{"compound": "Na3InCl6", "space_group": "P-31c", "method": "r²SCAN+rVV10", "B/G": 2.55, "vl [km s⁻¹]": 3.64, "shear sound velocity [km s⁻¹]": 1.85, "mean sound velocity vm [km s⁻¹]": 2.07, "TD [K]": 211, "minimum lattice thermal conductivity κ_min [W/m·K]": 0.48}
{"compound": "tetragonal Mn5WTa4", "space_group": "P4/mmm, no. 123", "method": "DFT (r2SCAN)", "remark": "metallic, and in good metals electrons carry most of the heat", "B/G": 2.00, "vl [km s⁻¹]": 5.60, "shear sound velocity [km s⁻¹]": 3.07, "mean sound velocity vm [km s⁻¹]": 3.42, "TD [K]": 423, "minimum lattice thermal conductivity κ_min [W/m·K]": 1.1}
{"compound": "orthorhombic CuRbO2", "space_group": "Cmcm, no. 63", "method": "DFT (r2SCAN)", "B/G": 2.35, "vl [km s⁻¹]": 3.91, "shear sound velocity [km s⁻¹]": 2.04, "mean sound velocity vm [km s⁻¹]": 2.28, "TD [K]": 253, "minimum lattice thermal conductivity κ_min [W/m·K]": 0.62}
{"compound": "tetragonal Zn2AuMn", "space_group": "I-4m2, no. 119", "method": "DFT (r2SCAN)", "remark": "metallic, and in good metals electrons carry most of the heat", "B/G": 3.65, "vl [km s⁻¹]": 3.80, "shear sound velocity [km s⁻¹]": 1.70, "mean sound velocity vm [km s⁻¹]": 1.92, "TD [K]": 232, "minimum lattice thermal conductivity κ_min [W/m·K]": 0.66}
{"compound": "triclinic C12H18Cu4I4N4", "space_group": "P-1, no. 2", "method": "r²SCAN+rVV10", "B/G": 2.11, "vl [km s⁻¹]": 3.09, "shear sound velocity [km s⁻¹]": 1.67, "mean sound velocity vm [km s⁻¹]": 1.86, "TD [K]": 244, "minimum lattice thermal conductivity κ_min [W/m·K]": 0.70}
{"compound": "tetragonal Ga6TaHf", "space_group": "P4/mmm, no. 123", "method": "DFT (r2SCAN)", "remark": "metallic, and in good metals electrons carry most of the heat", "B/G": 1.36, "vl [km s⁻¹]": 5.04, "shear sound velocity [km s⁻¹]": 3.07, "mean sound velocity vm [km s⁻¹]": 3.39, "TD [K]": 400, "minimum lattice thermal conductivity κ_min [W/m·K]": 0.97}
{"compound": "Bi3InTa4O16", "space_group": "P1", "method": "DFT (r2SCAN)", "B/G": 2.01, "vl [km s⁻¹]": 4.81, "shear sound velocity [km s⁻¹]": 2.63, "mean sound velocity vm [km s⁻¹]": 2.93, "TD [K]": 370, "minimum lattice thermal conductivity κ_min [W/m·K]": 1.0}
{"compound": "rhombohedral SrCa2P2O8", "space_group": "R-3m, no. 166", "method": "DFT (r2SCAN)", "B/G": 2.33, "vl [km s⁻¹]": 6.57, "shear sound velocity [km s⁻¹]": 3.43, "mean sound velocity vm [km s⁻¹]": 3.84, "TD [K]": 503, "minimum lattice thermal conductivity κ_min [W/m·K]": 1.4}
{"compound": "monoclinic ordered HfGa0.5Al0.5", "space_group": "P21/m, no. 11", "method": "DFT (r2SCAN)", "remark": "metallic, and in good metals electrons carry most of the heat", "B/G": 1.68, "vl [km s⁻¹]": 4.74, "shear sound velocity [km s⁻¹]": 2.73, "mean sound velocity vm [km s⁻¹]": 3.03, "TD [K]": 341, "minimum lattice thermal conductivity κ_min [W/m·K]": 0.81}
{"compound": "monoclinic Sn9TiO20", "space_group": "C2/m, no. 12", "method": "DFT (r2SCAN)", "B/G": 2.10, "vl [km s⁻¹]": 7.17, "shear sound velocity [km s⁻¹]": 3.87, "mean sound velocity vm [km s⁻¹]": 4.32, "TD [K]": 563, "minimum lattice thermal conductivity κ_min [W/m·K]": 1.6}
{"compound": "orthorhombic MnZrSi", "space_group": "Pnma, no. 62", "method": "DFT (r2SCAN)", "remark": "metallic, and in good metals electrons carry most of the heat", "B/G": 1.28, "vl [km s⁻¹]": 6.62, "shear sound velocity [km s⁻¹]": 4.09, "mean sound velocity vm [km s⁻¹]": 4.51, "TD [K]": 530, "minimum lattice thermal conductivity κ_min [W/m·K]": 1.3}
{"compound": "tetragonal Al4NiFe3", "space_group": "P4/mmm, no. 123", "method": "DFT (r2SCAN)", "remark": "metallic, and in good metals electrons carry most of the heat", "B/G": 1.76, "vl [km s⁻¹]": 6.75, "shear sound velocity [km s⁻¹]": 3.84, "mean sound velocity vm [km s⁻¹]": 4.27, "TD [K]": 546, "minimum lattice thermal conductivity κ_min [W/m·K]": 1.5}
{"compound": "tetragonal InAg2Sc2", "space_group": "P4/mbm, no. 127", "method": "DFT (r2SCAN)", "remark": "metallic, and in good metals electrons carry most of the heat", "B/G": 2.24, "vl [km s⁻¹]": 4.48, "shear sound velocity [km s⁻¹]": 2.37, "mean sound velocity vm [km s⁻¹]": 2.64, "TD [K]": 287, "minimum lattice thermal conductivity κ_min [W/m·K]": 0.68}
{"compound": "Fe2GaAl", "space_group": "P4/mmm", "method": "DFT (r2SCAN)", "remark": "metallic, and in good metals electrons carry most of the heat", "B/G": 1.75, "vl [km s⁻¹]": 6.07, "shear sound velocity [km s⁻¹]": 3.45, "mean sound velocity vm [km s⁻¹]": 3.84, "TD [K]": 489, "minimum lattice thermal conductivity κ_min [W/m·K]": 1.3}
{"compound": "YPt2GaSi", "space_group": "P4/nmm", "method": "DFT (r2SCAN)", "remark": "metallic, and in good metals electrons carry most of the heat", "B/G": 4.28, "vl [km s⁻¹]": 4.32, "shear sound velocity [km s⁻¹]": 1.82, "mean sound velocity vm [km s⁻¹]": 2.06, "TD [K]": 236, "minimum lattice thermal conductivity κ_min [W/m·K]": 0.65}
{"compound": "monoclinic ZnAu2Pd6", "space_group": "C2/m, no. 12", "method": "DFT (r2SCAN)", "remark": "metallic, and in good metals electrons carry most of the heat", "B/G": 3.72, "vl [km s⁻¹]": 4.20, "shear sound velocity [km s⁻¹]": 1.87, "mean sound velocity vm [km s⁻¹]": 2.11, "TD [K]": 253, "minimum lattice thermal conductivity κ_min [W/m·K]": 0.72}
{"compound": "scheelite-type NaIO4", "space_group": "I41/a", "method": "DFT (r2SCAN)", "B/G": 1.86, "vl [km s⁻¹]": 3.71, "shear sound velocity [km s⁻¹]": 2.07, "mean sound velocity vm [km s⁻¹]": 2.31, "TD [K]": 285, "minimum lattice thermal conductivity κ_min [W/m·K]": 0.75}
{"compound": "orthorhombic Mn2B3", "space_group": "Cmcm, no. 63", "method": "DFT (r2SCAN)", "remark": "metallic, and in good metals electrons carry most of the heat", "B/G": 1.06, "vl [km s⁻¹]": 8.16, "shear sound velocity [km s⁻¹]": 5.27, "mean sound velocity vm [km s⁻¹]": 5.79, "TD [K]": 855, "minimum lattice thermal conductivity κ_min [W/m·K]": 2.6}
{"compound": "monoclinic Ga3Ag4Mg", "space_group": "C2/m, no. 12", "method": "DFT (r2SCAN)", "remark": "metallic, and in good metals electrons carry most of the heat", "B/G": 3.97, "vl [km s⁻¹]": 3.68, "shear sound velocity [km s⁻¹]": 1.60, "mean sound velocity vm [km s⁻¹]": 1.80, "TD [K]": 208, "minimum lattice thermal conductivity κ_min [W/m·K]": 0.57}
{"compound": "cubic PtFe4Mo", "space_group": "F-43m, no. 216", "method": "DFT (r2SCAN)", "remark": "metallic, and in good metals electrons carry most of the heat", "B/G": 1.93, "vl [km s⁻¹]": 5.42, "shear sound velocity [km s⁻¹]": 3.00, "mean sound velocity vm [km s⁻¹]": 3.34, "TD [K]": 425, "minimum lattice thermal conductivity κ_min [W/m·K]": 1.2}
{"compound": "tetragonal GaMg2SrGe", "space_group": "I4mm, no. 107", "method": "DFT (r2SCAN)", "remark": "metallic, and in good metals electrons carry most of the heat", "B/G": 1.22, "vl [km s⁻¹]": 5.10, "shear sound velocity [km s⁻¹]": 3.19, "mean sound velocity vm [km s⁻¹]": 3.52, "TD [K]": 365, "minimum lattice thermal conductivity κ_min [W/m·K]": 0.78}
{"compound": "tetragonal Zn5Au4Ni", "space_group": "P4/mmm, no. 123", "method": "DFT (r2SCAN)", "remark": "metallic, and in good metals electrons carry most of the heat", "B/G": 5.63, "vl [km s⁻¹]": 3.64, "shear sound velocity [km s⁻¹]": 1.38, "mean sound velocity vm [km s⁻¹]": 1.57, "TD [K]": 190, "minimum lattice thermal conductivity κ_min [W/m·K]": 0.59}
{"compound": "tetragonal Bi2RhZr4", "space_group": "I4/mcm, no. 140", "method": "DFT (r2SCAN)", "remark": "metallic, and in good metals electrons carry most of the heat", "B/G": 1.75, "vl [km s⁻¹]": 4.17, "shear sound velocity [km s⁻¹]": 2.37, "mean sound velocity vm [km s⁻¹]": 2.64, "TD [K]": 273, "minimum lattice thermal conductivity κ_min [W/m·K]": 0.60}
{"compound": "tetragonal AuNi3Ca2Ge4", "space_group": "P-4m2, no. 115", "method": "DFT (r2SCAN)", "remark": "metallic, and in good metals electrons carry most of the heat", "B/G": 2.63, "vl [km s⁻¹]": 4.65, "shear sound velocity [km s⁻¹]": 2.33, "mean sound velocity vm [km s⁻¹]": 2.62, "TD [K]": 303, "minimum lattice thermal conductivity κ_min [W/m·K]": 0.78}
{"compound": "dashkovaite (magnesium formate dihydrate)", "method": "r²SCAN+rVV10", "B/G": 2.05, "vl [km s⁻¹]": 5.18, "shear sound velocity [km s⁻¹]": 2.82, "mean sound velocity vm [km s⁻¹]": 3.14, "TD [K]": 447, "minimum lattice thermal conductivity κ_min [W/m·K]": 1.4}
{"compound": "orthorhombic GaZn5Mn2", "space_group": "Pbam, no. 55", "method": "DFT (r2SCAN)", "remark": "metallic, and in good metals electrons carry most of the heat", "B/G": 1.58, "vl [km s⁻¹]": 4.77, "shear sound velocity [km s⁻¹]": 2.79, "mean sound velocity vm [km s⁻¹]": 3.09, "TD [K]": 382, "minimum lattice thermal conductivity κ_min [W/m·K]": 0.99}
{"compound": "cubic AgNi4Ta", "space_group": "F-43m, no. 216", "method": "DFT (r2SCAN)", "remark": "metallic, and in good metals electrons carry most of the heat", "B/G": 2.17, "vl [km s⁻¹]": 5.57, "shear sound velocity [km s⁻¹]": 2.97, "mean sound velocity vm [km s⁻¹]": 3.32, "TD [K]": 428, "minimum lattice thermal conductivity κ_min [W/m·K]": 1.2}
{"compound": "triclinic BiIn3Mg", "space_group": "P-1, no. 2", "method": "r²SCAN+rVV10", "remark": "metallic, and in good metals electrons carry most of the heat", "B/G": 4.16, "vl [km s⁻¹]": 2.70, "shear sound velocity [km s⁻¹]": 1.15, "mean sound velocity vm [km s⁻¹]": 1.30, "TD [K]": 130, "minimum lattice thermal conductivity κ_min [W/m·K]": 0.32}
{"compound": "calcium ferrite-type Ti2NaO4", "method": "r²SCAN+U", "remark": "metallic, and in good metals electrons carry most of the heat", "B/G": 1.77, "vl [km s⁻¹]": 8.18, "shear sound velocity [km s⁻¹]": 4.64, "mean sound velocity vm [km s⁻¹]": 5.16, "TD [K]": 701, "minimum lattice thermal conductivity κ_min [W/m·K]": 2.0}
{"compound": "orthorhombic AgPd2As", "space_group": "Cmcm, no. 63", "method": "DFT (r2SCAN)", "remark": "metallic, and in good metals electrons carry most of the heat", "B/G": 4.55, "vl [km s⁻¹]": 3.99, "shear sound velocity [km s⁻¹]": 1.65, "mean sound velocity vm [km s⁻¹]": 1.86, "TD [K]": 219, "minimum lattice thermal conductivity κ_min [W/m·K]": 0.63}
{"compound": "tetragonal RuLaCa2Ba", "space_group": "P4/mmm, no. 123", "method": "DFT (r2SCAN)", "remark": "metallic, and in good metals electrons carry most of the heat", "B/G": 1.79, "vl [km s⁻¹]": 3.52, "shear sound velocity [km s⁻¹]": 1.99, "mean sound velocity vm [km s⁻¹]": 2.21, "TD [K]": 197, "minimum lattice thermal conductivity κ_min [W/m·K]": 0.37}
{"compound": "monoclinic Cr2Y2Si2C", "space_group": "C2/m, no. 12", "method": "DFT (r2SCAN)", "remark": "metallic, and in good metals electrons carry most of the heat", "B/G": 1.35, "vl [km s⁻¹]": 6.48, "shear sound velocity [km s⁻¹]": 3.95, "mean sound velocity vm [km s⁻¹]": 4.37, "TD [K]": 509, "minimum lattice thermal conductivity κ_min [W/m·K]": 1.2}